Computed values

1. NaLiS [P4/nmm], electrons: HSE06 with spin–orbit coupling Seebeck coefficient at 600 K and a carrier concentration of 1e+18 cm⁻³ -439 μV K⁻¹, Seebeck coefficient at 600 K and a carrier concentration of 1e+19 cm⁻³ -246 μV K⁻¹, Seebeck coefficient at 600 K and a carrier concentration of 1e+20 cm⁻³ -89 μV K⁻¹
2. CaTi2O4-type MgAl2O4, n-type carriers: r2SCAN with spin–orbit coupling Seebeck coefficient at 600 K and a carrier concentration of 1e+18 cm⁻³ -460 μV K⁻¹, Seebeck coefficient at 600 K and a carrier concentration of 1e+19 cm⁻³ -266 μV K⁻¹, Seebeck coefficient at 600 K and a carrier concentration of 1e+20 cm⁻³ -101 μV K⁻¹
3. In1 P5 [Pmc2_1, no. 26], n-type carriers: HSE06 with spin–orbit coupling Seebeck coefficient at 600 K and a carrier concentration of 1e+18 cm⁻³ -571 μV K⁻¹, Seebeck coefficient at 600 K and a carrier concentration of 1e+19 cm⁻³ -376 μV K⁻¹, Seebeck coefficient at 600 K and a carrier concentration of 1e+20 cm⁻³ -198 μV K⁻¹, Seebeck coefficient at 600 K and a carrier concentration of 1e+21 cm⁻³ -96 μV K⁻¹
4. alpha-BeCl2 [Ibam], electrons: r2SCAN with spin–orbit coupling Seebeck coefficient at 600 K and a carrier concentration of 1e+18 cm⁻³ -533 μV K⁻¹, Seebeck coefficient at 600 K and a carrier concentration of 1e+19 cm⁻³ -337 μV K⁻¹, Seebeck coefficient at 600 K and a carrier concentration of 1e+20 cm⁻³ -164 μV K⁻¹, Seebeck coefficient at 600 K and a carrier concentration of 1e+21 cm⁻³ -71 μV K⁻¹
5. Ir1 Si1 Ta1 [Pnma, no. 62], p-type carriers: HSE06 with spin–orbit coupling Seebeck coefficient at 600 K and a carrier concentration of 1e+18 cm⁻³ -6 μV K⁻¹, Seebeck coefficient at 600 K and a carrier concentration of 1e+19 cm⁻³ -6 μV K⁻¹, Seebeck coefficient at 600 K and a carrier concentration of 1e+20 cm⁻³ -5 μV K⁻¹, Seebeck coefficient at 600 K and a carrier concentration of 1e+21 cm⁻³ 1 μV K⁻¹
6. Na2B2O4(OH)4·6H2O [P-1], holes: r2SCAN with spin–orbit coupling (remark: The holes are so heavy that they may hop rather than move in bands, which the calculation assumes) Seebeck coefficient at 600 K and a carrier concentration of 1e+18 cm⁻³ 770 μV K⁻¹, Seebeck coefficient at 600 K and a carrier concentration of 1e+19 cm⁻³ 571 μV K⁻¹, Seebeck coefficient at 600 K and a carrier concentration of 1e+20 cm⁻³ 372 μV K⁻¹, Seebeck coefficient at 600 K and a carrier concentration of 1e+21 cm⁻³ 164 μV K⁻¹
7. Sr5CaTe6 [C2/m], electrons: HSE06 with spin–orbit coupling Seebeck coefficient at 600 K and a carrier concentration of 1e+18 cm⁻³ -568 μV K⁻¹, Seebeck coefficient at 600 K and a carrier concentration of 1e+19 cm⁻³ -371 μV K⁻¹, Seebeck coefficient at 600 K and a carrier concentration of 1e+20 cm⁻³ -184 μV K⁻¹, Seebeck coefficient at 600 K and a carrier concentration of 1e+21 cm⁻³ -50 μV K⁻¹
8. Ba2GaTaO6 [Fm-3m], holes: HSE06 with spin–orbit coupling Seebeck coefficient at 600 K and a carrier concentration of 1e+18 cm⁻³ 816 μV K⁻¹, Seebeck coefficient at 600 K and a carrier concentration of 1e+19 cm⁻³ 618 μV K⁻¹, Seebeck coefficient at 600 K and a carrier concentration of 1e+20 cm⁻³ 420 μV K⁻¹, Seebeck coefficient at 600 K and a carrier concentration of 1e+21 cm⁻³ 225 μV K⁻¹
9. O5 Sr1 Ti2 [C2, no. 5], p-type carriers: r2SCAN with spin–orbit coupling Seebeck coefficient at 600 K and a carrier concentration of 1e+18 cm⁻³ 730 μV K⁻¹, Seebeck coefficient at 600 K and a carrier concentration of 1e+19 cm⁻³ 532 μV K⁻¹, Seebeck coefficient at 600 K and a carrier concentration of 1e+20 cm⁻³ 332 μV K⁻¹, Seebeck coefficient at 600 K and a carrier concentration of 1e+21 cm⁻³ 126 μV K⁻¹
10. C2H2BrN3Zn [P21/c], holes: HSE06 with spin–orbit coupling (remark: The holes are so heavy that they may hop rather than move in bands, which the calculation assumes) Seebeck coefficient at 600 K and a carrier concentration of 1e+18 cm⁻³ 804 μV K⁻¹, Seebeck coefficient at 600 K and a carrier concentration of 1e+19 cm⁻³ 605 μV K⁻¹, Seebeck coefficient at 600 K and a carrier concentration of 1e+20 cm⁻³ 407 μV K⁻¹, Seebeck coefficient at 600 K and a carrier concentration of 1e+21 cm⁻³ 206 μV K⁻¹
11. O5 Sn2 Zn1 [Cmcm, no. 63], p-type carriers: r2SCAN with spin–orbit coupling Seebeck coefficient at 600 K and a carrier concentration of 1e+18 cm⁻³ 762 μV K⁻¹, Seebeck coefficient at 600 K and a carrier concentration of 1e+19 cm⁻³ 563 μV K⁻¹, Seebeck coefficient at 600 K and a carrier concentration of 1e+20 cm⁻³ 365 μV K⁻¹, Seebeck coefficient at 600 K and a carrier concentration of 1e+21 cm⁻³ 167 μV K⁻¹
12. S2 Sn1 Sr1 [Cm, no. 8], n-type carriers: r2SCAN with spin–orbit coupling (remark: The undoped crystal's own electrons and holes change the coefficient by 10 μV/K or more up to 10¹⁸ per cm³ at 900 K, and the second set's often at heavier doping and lower temperature too. Those values hang on the gap, and on giving electrons and holes the same relaxation time. r2SCAN usually makes a gap too narrow. HSE06 gives these bands a gap of 0.82 eV) Seebeck coefficient at 600 K and a carrier concentration of 1e+18 cm⁻³ -477 μV K⁻¹, Seebeck coefficient at 600 K and a carrier concentration of 1e+19 cm⁻³ -284 μV K⁻¹, Seebeck coefficient at 600 K and a carrier concentration of 1e+20 cm⁻³ -117 μV K⁻¹
13. defect chalcopyrite CdAl2Se4, n-type carriers: r2SCAN with spin–orbit coupling Seebeck coefficient at 600 K and a carrier concentration of 1e+18 cm⁻³ -393 μV K⁻¹, Seebeck coefficient at 600 K and a carrier concentration of 1e+19 cm⁻³ -204 μV K⁻¹, Seebeck coefficient at 600 K and a carrier concentration of 1e+20 cm⁻³ -68 μV K⁻¹
14. La3 N11 Si6 [P4bm, no. 100], n-type carriers: r2SCAN with spin–orbit coupling Seebeck coefficient at 600 K and a carrier concentration of 1e+18 cm⁻³ -763 μV K⁻¹, Seebeck coefficient at 600 K and a carrier concentration of 1e+19 cm⁻³ -565 μV K⁻¹, Seebeck coefficient at 600 K and a carrier concentration of 1e+20 cm⁻³ -367 μV K⁻¹, Seebeck coefficient at 600 K and a carrier concentration of 1e+21 cm⁻³ -168 μV K⁻¹
15. As4 Si2 Sr3 [C2/c, no. 15], p-type carriers: r2SCAN with spin–orbit coupling (remark: The undoped crystal's own electrons and holes change the coefficient by 10 μV/K or more up to 10¹⁸ per cm³ at 900 K, and the second set's often at heavier doping and lower temperature too. Those values hang on the gap, and on giving electrons and holes the same relaxation time. r2SCAN usually makes a gap too narrow. HSE06 gives these bands a gap of 1.47 eV) Seebeck coefficient at 600 K and a carrier concentration of 1e+18 cm⁻³ 659 μV K⁻¹, Seebeck coefficient at 600 K and a carrier concentration of 1e+19 cm⁻³ 462 μV K⁻¹, Seebeck coefficient at 600 K and a carrier concentration of 1e+20 cm⁻³ 274 μV K⁻¹, Seebeck coefficient at 600 K and a carrier concentration of 1e+21 cm⁻³ 105 μV K⁻¹
16. cubic La2O3 [Ia-3], electrons: r2SCAN with spin–orbit coupling Seebeck coefficient at 600 K and a carrier concentration of 1e+18 cm⁻³ -537 μV K⁻¹, Seebeck coefficient at 600 K and a carrier concentration of 1e+19 cm⁻³ -340 μV K⁻¹, Seebeck coefficient at 600 K and a carrier concentration of 1e+20 cm⁻³ -157 μV K⁻¹